DFT results

We ran DFT (PBEsol) on blue gold (In₂Au) and found that its αV/3 (300 K) is 18.23 ppm/°C, its overall Grueneisen parameter (T = 300 K) is 2.141, its Cp at room temperature is 76.71 J/(mol K) and its entropy at 298.15 K is 140.01 J/(mol K). We ran PET-OMAD-S (machine-learned potential) on cubic gallium antimonide (GaSb) (at 2 GPa) and found that its αV/3 (300 K) is 4.172 ppm/°C, its overall Grueneisen parameter (T = 300 K) is 0.502, its Cp at room temperature is 47.54 J/(mol K) and its entropy at 298.15 K is 77.74 J/(mol K). Measurements on GaSb (F-43m) at ambient pressure find a Grüneisen parameter of 0.75 (high-temperature value, thermal expansion), a heat capacity of 48.5 J/(mol K) (298.15 K) and a standard entropy of 76.1 J/(mol K) (298 K). Measurements on GaSb (cubic, F-43m) at ambient pressure find a linear thermal expansion coefficient of 6.1 10⁻⁶/K (single crystal, 300 K). We ran PET-OMAD-S (machine-learned potential) on Sn₃AlRu₄ (Im3̄m) and found that its αV/3 (300 K) is 9.893 ppm/°C, its overall Grueneisen parameter (T = 300 K) is 2.226, its Cp at room temperature is 191.44 J/(mol K) and its entropy at 298.15 K is 253.20 J/(mol K). We ran PET-OMAD-S (machine-learned potential) on SnInPt (F4̄3m) and found that its αV/3 (300 K) is 14.60 ppm/°C, its overall Grueneisen parameter (T = 300 K) is 2.298, its Cp at room temperature is 75.12 J/(mol K) and its entropy at 298.15 K is 129.18 J/(mol K).